Simulation summary

CuNb7 [#139]
functional: GFN1-xTB (tight binding)
volume of the conventional unit cell (16 atoms): 294.4 Å³

Bi2ZnBa2 [#72]
functional: PET-OMat-S (machine-learned potential)
volume of the conventional unit cell (20 atoms): 780.9 Å³
volume per atom: 39.04 Å³

ScGaAl2O6 [Pna21]
functional: r2SCAN
volume of the conventional unit cell (40 atoms): 402.4 Å³

zinc-blende gallium arsenide
functional: GFN1-xTB (tight binding)
volume of the conventional unit cell (8 atoms): 192.6 Å³

NiHfC2 [#129]
functional: rev-vdW-DF2
volume of the conventional unit cell (Z = 2): 80.28 Å³

CaSr3S4 [#65]
functional: GAM
volume of the conventional unit cell: 434.3 Å³
number of formula units Z: 2
volume per atom: 27.14 Å³

Au2HfNa [#129]
functional: r2SCAN
volume of the conventional unit cell (Z = 2): 170.6 Å³

ordered Pd4Sn0.5Ge0.5 [#12]
functional: HISS
volume of the conventional unit cell (20 atoms): 331.3 Å³

HgCaO2 [#166]
functional: PET-OMat-S (machine-learned potential)
volume of the conventional unit cell (hexagonal axes): 216.1 Å³
number of atoms in the cell: 12

LaSb5O12 [#166]
functional: r2SCAN
volume of the conventional unit cell (hexagonal axes): 765.2 Å³
number of formula units Z: 3

InSmS3 [#62]
functional: HSE06+D3
volume of the conventional unit cell (Z = 4): 400.8 Å³

MgK6Si8 [#205]
functional: r2SCAN
volume of the conventional unit cell (Z = 4): 2026 Å³
volume per atom: 33.77 Å³

AgZn2AlTe4 [I-4]
functional: HSE06+D3
volume of the conventional unit cell: 453.8 Å³
number of atoms in the cell: 16

ordered AlSe0.5S0.5 [#31]
functional: PET-OMat-S (machine-learned potential)
volume of the conventional unit cell: 202.7 Å³
number of atoms in the cell: 8

Sn5Ge2Pb3 [Imm2]
functional: HISS
volume of the conventional unit cell: 672.1 Å³
number of formula units Z: 2

GaIn4P2Sb3 [#8]
functional: PBEsol
volume of the conventional unit cell: 588.7 Å³
number of formula units Z: 2